Computed values

## monoclinic ZrO2 (P21/c, No. 14), strontium–yttrium complex (Sr_Zr–Y_Zr)
HSE06 hybrid DFT results
remark: the host may rearrange around Sr_Zr–Y_Zr(-1)
net spin moment (charge -1): 0 μB